Simulation summary

formula & space group & theory & result \\
\hline
galenobismutite (Bi$_{2}$PbS$_{4}$) & - & r2SCAN+D3 & unit cell volume 700.8 Å³; number of atoms in the cell 28 \\
InScTeSe & #160 & r²SCAN & volume of the conventional unit cell (hexagonal axes, 12 atoms) 338.6 Å³ \\
In$_{3}$ZrHf$_{3}$ & #176 & PBEsol & volume of the unit cell (14 atoms) 299.3 Å³ \\
MgSc$_{2}$O & #166 & r²SCAN & unit cell volume (hexagonal axes) 206.9 Å³; number of formula units Z 3; volume per atom 17.24 Å³ \\
TiTaCSn & #156 & PBEsol & unit cell volume 143.5 Å³; number of atoms in the cell 8 \\
Ga$_{5}$P$_{4}$Sb & #160 & GFN1-xTB (tight binding) & unit cell volume (hexagonal axes) 710.9 Å³; number of formula units Z 3 \\
LiAgTa2O6 & R3 & PBEsol & cell volume V (hexagonal axes, 30 atoms) 342.6 Å³ \\
HfZnN & #7 & r²SCAN & unit-cell volume (Z = 26) 1034 Å³ \\